Calculations on In$_7$Cu$_2$La$_3$ [R$\bar{3}$m, no. 166] with r2SCAN yield an energy above the ground-state hull of 50 meV/atom, a cohesive energy (E$_{coh}$) of 3.52 eV atom⁻¹, a DOS at E$_F$ of 0.45 per eV per atom, an unenhanced Sommerfeld coefficient γ of 12.8 mJ/(mol K²) and a mass density of 7.67 g/cm3. Calculations on GaRhRuNb [F$\bar{4}$3m, no. 216] with r2SCAN yield an energy above the ground-state hull of 102 meV/atom, a cohesive energy (E$_{coh}$) of 5.79 eV atom⁻¹, a DOS at E$_F$ of 0.63 per eV per atom, an unenhanced Sommerfeld coefficient γ of 5.92 mJ/(mol K²) and a mass density of 10.29 g/cm3. Calculations on Zn$_4$CuFe [Cmmm, no. 65] with r2SCAN yield an energy above the ground-state hull of 73 meV/atom, a cohesive energy (E$_{coh}$) of 2.41 eV atom⁻¹, a DOS at E$_F$ of 0.30 per eV per atom, an unenhanced Sommerfeld coefficient γ of 4.26 mJ/(mol K²) and a mass density of 8.07 g/cm3. With r2SCAN, we obtain for Ag$_6$YF$_{12}$ [R$\bar{3}$, no. 148] an energy above the ground-state hull of 48 meV/atom, a cohesive energy (E$_{coh}$) of 3.58 eV atom⁻¹, a DOS at E$_F$ of 0.28 per eV per atom, an unenhanced Sommerfeld coefficient γ of 12.5 mJ/(mol K²) and a mass density of 5.52 g/cm3. With r2SCAN, we obtain for Zn$_2$AuBa$_4$ [Cmcm, no. 63] an energy above the ground-state hull of 54 meV/atom, a cohesive energy (E$_{coh}$) of 2.37 eV atom⁻¹, a DOS at E$_F$ of 0.89 per eV per atom, an unenhanced Sommerfeld coefficient γ of 14.63 mJ/(mol K²), a mass density of 4.85 g/cm3 and a formation enthalpy with spin-orbit coupling of -0.294 eV atom⁻¹. Calculations on Y4Sc3S8 [C2/m] with r2SCAN yield an energy above the ground-state hull of 39 meV/atom, a cohesive energy (E$_{coh}$) of 5.72 eV atom⁻¹, a DOS at E$_F$ of 0.36 per eV per atom, an unenhanced Sommerfeld coefficient γ of 12.8 mJ/(mol K²) and a mass density of 3.97 g/cm3. Calculations on La2Pd3AuP4 [P-4m2] with r2SCAN yield an energy above the ground-state hull of 56 meV/atom, a cohesive energy (E$_{coh}$) of 4.69 eV atom⁻¹, a DOS at E$_F$ of 0.28 per eV per atom, an unenhanced Sommerfeld coefficient γ of 6.5 mJ/(mol K²), a mass density of 8.26 g/cm3 and a formation enthalpy with spin-orbit coupling of -0.981 eV atom⁻¹. Calculations on PtIrRh$_6$ [P4/mmm, no. 123] with r2SCAN yield an energy above the ground-state hull of 0.0 meV/atom, a cohesive energy (E$_{coh}$) of 5.71 eV atom⁻¹, a DOS at E$_F$ of 1.16 per eV per atom, an unenhanced Sommerfeld coefficient γ of 21.92 mJ/(mol K²), a mass density of 14.94 g/cm3 and a formation enthalpy with spin-orbit coupling of -0.036 eV atom⁻¹.